With PBEsol, we obtain for SmS2 (No. 14) a volume of the conventional unit cell of 243.1 Å³ and a number of formula units Z of 4.
With EAM (force field), we obtain for AgAu4 (No. 71) a volume of the conventional unit cell (10 atoms) of 168.7 Å³.
With Stillinger-Weber (force field), we obtain for Hg2Cd3ZnS4Se2 (No. 1) a volume of the conventional unit cell of 299.9 Å³, a number of atoms in the cell of 12 and a volume per atom of 24.99 Å³.
Calculations on Cs2AgBiBr6 (Fm-3m) with AM05 yield a volume of the conventional unit cell of 1446 Å³, a number of formula units Z of 4 and a volume per atom of 36.16 Å³.
Calculations on Hf6Zr2Fe (P-62m) with r2SCAN yield a volume of the conventional unit cell of 191.5 Å³ and a number of atoms in the cell of 9.
With Stillinger-Weber (force field), we obtain for ordered Cd0.5Zn0.5S (No. 160) a volume of the conventional unit cell (hexagonal axes, 12 atoms) of 265.9 Å³.
With PBEsol, we obtain for ordered BaS0.5Te0.5 (No. 59) a volume of the conventional unit cell (8 atoms) of 293.4 Å³.
With PET-OMat-S (machine-learned potential), we obtain for B2 VRu (Pm-3m) a volume of the conventional unit cell (Z = 1) of 27.16 Å³.
Calculations on Ga3MgBa (No. 119) with PBEsol yield a volume of the conventional unit cell (10 atoms) of 230.0 Å³.
Calculations on FeCoNi2 (I4/mmm) with r2SCAN yield a volume of the conventional unit cell of 86.96 Å³ and a number of atoms in the cell of 8.
Calculations on Zn4Ag (No. 71) with PET-MAD-S 1.6 (machine-learned potential) yield a volume of the conventional unit cell (Z = 2) of 148.9 Å³ and a volume per atom of 14.89 Å³.
With SevenNet-0 (machine-learned potential), we obtain for Al2BiTiO6 (No. 146) a volume of the conventional unit cell (hexagonal axes) of 320.7 Å³ and a number of formula units Z of 3.
Calculations on Nb2MnCaN4 (No. 63) with r2SCAN yield a volume of the conventional unit cell (32 atoms) of 368.0 Å³.
With MACE-MPA-0 (machine-learned potential), we obtain for NbAlCd2S6 (No. 146) a volume of the conventional unit cell (hexagonal axes, 30 atoms) of 636.9 Å³.
With r2SCAN, we obtain for In5TlS8 (No. 12) a volume of the conventional unit cell of 669.5 Å³, a number of atoms in the cell of 28 and a volume per atom of 23.91 Å³.
With r2SCAN, we obtain for LaMgFeH7 (R-3m) a volume of the conventional unit cell (hexagonal axes, Z = 6) of 555.6 Å³.
Calculations on Cd2ZnAl3La6 (No. 65) with r²SCAN+D4+SOC yield a volume of the conventional unit cell of 674.4 Å³ and a number of atoms in the cell of 24.
Calculations on TaON (I41md) with HSE06+D3 yield a volume of the conventional unit cell of 153.5 Å³ and a number of formula units Z of 4.
Calculations on CoAgO2 (No. 166) with PBEsol yield a volume of the conventional unit cell (hexagonal axes, 12 atoms) of 124.3 Å³.
With r2SCAN, we obtain for ordered Sr0.25Ca0.75O (No. 166) a volume of the conventional unit cell (hexagonal axes, 24 atoms) of 350.2 Å³.
Calculations on wurtz-stannite CdAg2GeS4 with HSE06 yield a volume of the conventional unit cell (Z = 2) of 372.5 Å³.
With r2SCAN, we obtain for Na6Si2O7 (No. 13) a volume of the conventional unit cell of 387.4 Å³ and a number of atoms in the cell of 30.
Calculations on Nb6Ta2Ti (No. 12) with r2SCAN yield a volume of the conventional unit cell (18 atoms) of 322.4 Å³.
Calculations on GdReC2 (P63/mmc) with r2SCAN yield a volume of the conventional unit cell of 98.24 Å³ and a number of atoms in the cell of 8.
With PET-OMat-S (machine-learned potential), we obtain for KSbN2O8 (No. 148) a volume of the conventional unit cell (hexagonal axes) of 443.6 Å³ and a number of atoms in the cell of 36.
Calculations on ZnHg3Se2TeS (No. 6) with PBEsol yield a volume of the conventional unit cell of 221.8 Å³ and a number of formula units Z of 1.
Calculations on Al4Te2SeS (No. 160) with PET-OMAD-S+D3(BJ) (machine-learned potential) yield a volume of the conventional unit cell (hexagonal axes) of 602.8 Å³ and a number of formula units Z of 3.
With PBEsol, we obtain for Bi2Ti2Sr2OF2 (No. 139) a volume of the conventional unit cell (Z = 2) of 356.5 Å³ and a volume per atom of 19.81 Å³.
Calculations on GeIrSi (Pnma) with PBEsol yield a volume of the conventional unit cell of 183.8 Å³ and a number of formula units Z of 4.
With PET-OMAD-S (machine-learned potential), we obtain for Ga2ZnGeN4 (I-4) a volume of the conventional unit cell of 181.2 Å³, a number of formula units Z of 2 and a volume per atom of 11.33 Å³.
Calculations on δ-AlO2H (No. 31) with HSE06 yield a volume of the conventional unit cell (8 atoms) of 56.40 Å³.
With PET-MAD-S 1.6 (machine-learned potential), we obtain for Zr4CN3 (No. 65) a volume of the conventional unit cell (Z = 2) of 197.9 Å³.